DFT results

cesium sodium tin fluoride (CsNaSnF6) (space group P312), Mössbauer signal from 119Sn nuclei; r2SCAN meta-GGA; Sn isomer shift relative to CaSnO3 or SnO2: -0.25 mm/s; ΔEQ(Sn): -0.09 mm/s; principal component of the electric field gradient at the tin site: 1.08 ×10²¹ V/m²; EFG asymmetry (Sn): 0.00
rubidium tin molybdenum fluoride (RbSn2MoF8) (space group P-1), Mössbauer signal from 119Sn nuclei; r2SCAN meta-GGA; Sn isomer shift relative to CaSnO3 or SnO2: 3.61 mm/s; ΔEQ(Sn): 1.49 mm/s; principal component of the electric field gradient at the tin site: -17.9 ×10²¹ V/m²; EFG asymmetry (Sn): 0.13
cesium tin arsenide (CsSnAs) (space group C2/m), Mössbauer signal from 119Sn nuclei; r2SCAN+rVV10; Sn isomer shift relative to CaSnO3 or SnO2: 2.60 mm/s; ΔEQ(Sn): -1.75 mm/s; principal component of the electric field gradient at the tin site: 19.5 ×10²¹ V/m²; EFG asymmetry (Sn): 0.74
rubidium thallium tin chloride (Rb2Tl2SnCl6) (space group C2/m), Mössbauer signal from 119Sn nuclei; r2SCAN+rVV10; Sn isomer shift relative to CaSnO3 or SnO2: 4.34 mm/s; ΔEQ(Sn): -0.06 mm/s; principal component of the electric field gradient at the tin site: 0.67 ×10²¹ V/m²; EFG asymmetry (Sn): 0.94
YSc2SnC (space group P4/mmm), 119Sn Mössbauer spectrum; r2SCAN meta-GGA; Sn isomer shift relative to CaSnO3 or SnO2: 1.65 mm/s; ΔEQ(Sn): -0.55 mm/s; principal component of the electric field gradient at the tin site: 6.67 ×10²¹ V/m²; EFG asymmetry (Sn): 0.00
La-Ru-Sn compound LaRuSn (space group Pnma), Mössbauer signal from 119Sn nuclei; r2SCAN meta-GGA; Sn isomer shift relative to CaSnO3 or SnO2: 1.83 mm/s; ΔEQ(Sn): 0.84 mm/s; principal component of the electric field gradient at the tin site: -9.24 ×10²¹ V/m²; EFG asymmetry (Sn): 0.78
calcium tin chloride (Ca5SnCl12) (space group C2/m), Mössbauer signal from 119Sn nuclei; r2SCAN+rVV10; Sn isomer shift relative to CaSnO3 or SnO2: 4.39 mm/s; ΔEQ(Sn): -0.33 mm/s; principal component of the electric field gradient at the tin site: 3.93 ×10²¹ V/m²; EFG asymmetry (Sn): 0.00
Mg-In-Sn compound Mg6In12Sn (space group R-3m), Mössbauer signal from 119Sn nuclei; r2SCAN meta-GGA; Sn isomer shift relative to CaSnO3 or SnO2: 2.42 mm/s; ΔEQ(Sn): 0.97 mm/s; principal component of the electric field gradient at the tin site: -11.7 ×10²¹ V/m²; EFG asymmetry (Sn): 0.00
CKO7PSn (space group P21), Mössbauer signal from 119Sn nuclei; r2SCAN meta-GGA; Sn isomer shift relative to CaSnO3 or SnO2: -0.06 mm/s; ΔEQ(Sn): 0.51 mm/s; principal component of the electric field gradient at the tin site: -6.03 ×10²¹ V/m²; EFG asymmetry (Sn): 0.40
Pt-Sn-Bi compound Pt9Sn2Bi (space group P4/mmm), Mössbauer signal from 119Sn nuclei; r2SCAN meta-GGA; Sn isomer shift relative to CaSnO3 or SnO2: 1.36 mm/s; ΔEQ(Sn): 0.14 mm/s; principal component of the electric field gradient at the tin site: -1.64 ×10²¹ V/m²; EFG asymmetry (Sn): 0.00
Ti-Mn-Ru-Sn compound TiMnRuSn (space group I-4m2), Mössbauer signal from 119Sn nuclei; r2SCAN meta-GGA; Sn isomer shift relative to CaSnO3 or SnO2: 1.24 mm/s; ΔEQ(Sn): 0.22 mm/s; principal component of the electric field gradient at the tin site: -2.68 ×10²¹ V/m²; EFG asymmetry (Sn): 0.20
silver scandium tin selenide (AgScSnSe4) (space group Imma), Mössbauer signal from 119Sn nuclei; r2SCAN+rVV10; Sn isomer shift relative to CaSnO3 or SnO2: 1.51 mm/s; ΔEQ(Sn): 0.22 mm/s; principal component of the electric field gradient at the tin site: -2.42 ×10²¹ V/m²; EFG asymmetry (Sn): 0.83
cesium holmium tin chloride (CsHoSnCl6) (space group P312), Mössbauer signal from 119Sn nuclei; r2SCAN+rVV10; Sn isomer shift relative to CaSnO3 or SnO2: 4.38 mm/s; ΔEQ(Sn): -0.10 mm/s; principal component of the electric field gradient at the tin site: 1.18 ×10²¹ V/m²; EFG asymmetry (Sn): 0.00
Cu-Au-Sn compound CuAu8Sn2 (space group Immm), Mössbauer signal from 119Sn nuclei; r2SCAN meta-GGA; Sn isomer shift relative to CaSnO3 or SnO2: 2.35 mm/s; ΔEQ(Sn): -0.50 mm/s; principal component of the electric field gradient at the tin site: 5.83 ×10²¹ V/m²; EFG asymmetry (Sn): 0.44
Ba-Ag-Zn-Sn compound Ba2Ag4Zn3Sn (space group P-4m2), Mössbauer signal from 119Sn nuclei; r2SCAN meta-GGA; Sn isomer shift relative to CaSnO3 or SnO2: 2.05 mm/s; ΔEQ(Sn): 0.91 mm/s; principal component of the electric field gradient at the tin site: -11.0 ×10²¹ V/m²; EFG asymmetry (Sn): 0.00
KTiSn2Cl8 (space group P2/m), 119Sn Mössbauer spectrum; r2SCAN+rVV10; Sn isomer shift relative to CaSnO3 or SnO2: 4.22 mm/s; ΔEQ(Sn): -0.43 mm/s; principal component of the electric field gradient at the tin site: 4.81 ×10²¹ V/m²; EFG asymmetry (Sn): 0.71
Ba4SnTeBr2 (space group P2/m), 119Sn Mössbauer spectrum; r2SCAN+rVV10; Sn isomer shift relative to CaSnO3 or SnO2: 1.98 mm/s; ΔEQ(Sn): -0.33 mm/s; principal component of the electric field gradient at the tin site: 3.82 ×10²¹ V/m²; EFG asymmetry (Sn): 0.57
Sr-Sn-Bi compound Sr3Sn2Bi4 (space group C2/c), Mössbauer signal from 119Sn nuclei; r2SCAN+rVV10; Sn isomer shift relative to CaSnO3 or SnO2: 2.50 mm/s; ΔEQ(Sn): 0.98 mm/s; principal component of the electric field gradient at the tin site: 10.3 ×10²¹ V/m²; EFG asymmetry (Sn): 0.98
calcium tin antimonide (CaSn2Sb) (space group P4/mmm), Mössbauer signal from 119Sn nuclei; r2SCAN+rVV10; Sn isomer shift relative to CaSnO3 or SnO2: 2.70 mm/s; ΔEQ(Sn): 1.05 mm/s; principal component of the electric field gradient at the tin site: -11.3 ×10²¹ V/m²; EFG asymmetry (Sn): 0.87
nickel manganese tin selenide (NiMnSnSe3) (space group P21/m), Mössbauer signal from 119Sn nuclei; r2SCAN+rVV10; Sn isomer shift relative to CaSnO3 or SnO2: 2.95 mm/s; ΔEQ(Sn): 1.54 mm/s; principal component of the electric field gradient at the tin site: -18.6 ×10²¹ V/m²; EFG asymmetry (Sn): 0.02
Ca2Pt4Ga3Sn (space group P-4m2), 119Sn Mössbauer spectrum; r2SCAN meta-GGA; Sn isomer shift relative to CaSnO3 or SnO2: 1.61 mm/s; ΔEQ(Sn): 0.83 mm/s; principal component of the electric field gradient at the tin site: -10.0 ×10²¹ V/m²; EFG asymmetry (Sn): 0.00
Y-Pt-Sn compound Y3Pt12Sn (space group P4/mmm), Mössbauer signal from 119Sn nuclei; r2SCAN meta-GGA; Sn isomer shift relative to CaSnO3 or SnO2: 1.44 mm/s; ΔEQ(Sn): 0.10 mm/s; principal component of the electric field gradient at the tin site: -1.25 ×10²¹ V/m²; EFG asymmetry (Sn): 0.00
sodium tin bromide (Na2SnBr5) (space group Cmcm), Mössbauer signal from 119Sn nuclei; r2SCAN+rVV10; Sn isomer shift relative to CaSnO3 or SnO2: 2.70 mm/s; ΔEQ(Sn): -0.89 mm/s; principal component of the electric field gradient at the tin site: 10.8 ×10²¹ V/m²; EFG asymmetry (Sn): 0.02
Tb-Pt-Sn compound TbPtSn (space group Pnma), Mössbauer signal from 119Sn nuclei; r2SCAN meta-GGA; Sn isomer shift relative to CaSnO3 or SnO2: 1.60 mm/s; ΔEQ(Sn): -0.82 mm/s; principal component of the electric field gradient at the tin site: 9.93 ×10²¹ V/m²; EFG asymmetry (Sn): 0.07